DFT results

[r2SCAN+rVV10] MoTe2 monolayer/Td-MoTe2 interface: unrelaxed work of separation W_sep = 0.336 J/m², monolayer–substrate separation = 3.38 angstrom, work function Φ of the contact = 4.81 eV, vacuum level shift on adding the 2D layer = -0.0240 eV